Simulation summary

Within LDA, Li2BaSbP (I4mm) is found to have a volume of the unit cell (10 atoms) of 219.7 Å³ and a volume per atom of 21.97 Å³. Sn3Pt2S8Se2 (P3m1, #156) was studied in optPBE-vdW, where its volume of the unit cell (15 atoms) equals 345.8 Å³ and its volume per atom equals 23.05 Å³.